Computed values

According to DFT-PBE, In2GaAsSb2 (Imm2) has a unit-cell volume (Z = 2) of 380.3 Å³ and a volume per atom of 31.69 Å³.
According to PBEsol+D3(BJ), wurtzite GaSb (P63mc) has a cell volume V (Z = 2) of 110.3 Å³.
According to r²SCANh, Ba7SrSn12O32 (#8) has a conventional cell volume of 1656 Å³ and a number of formula units Z of 2.
At the DFT-PBEsol level, HgZn4SSe4 (#160) shows a unit-cell volume (hexagonal axes, 30 atoms) of 686.4 Å³.